Ac4FeAl3O12 (space group Im-3m, no. 229), ion: H, by: interstitial, directions: 3 by r2SCAN+U (on a learned potential's structures, which DFT didn't relax again where its forces were small, with any size correction from that potential's own relaxations) (remark: here with no correction for the supercell's size) -> 3D migration barrier of interstitial H 0.22 eV